Calculated properties

MS-B86bl gives RuCuSn intermetallic (P4/nmm) a unit cell volume of 91.34 Å³, a number of formula units Z of 2 and a volume per atom of 15.22 Å³. r2SCAN+U gives UIn3I2Br6 (C2/m) a volume of the conventional unit cell (24 atoms) of 909.8 Å³ and a volume per atom of 37.91 Å³. PBEsol gives ZnPbAs2 (zinc lead arsenide) (I-42d) a unit cell volume of 420.7 Å³, a number of atoms in the cell of 16 and a volume per atom of 26.30 Å³. r²SCAN predicts that Er3PdGe3 (erbium palladium germanide) (C2/m) has a cell volume V of 578.5 Å³ and a number of formula units Z of 4.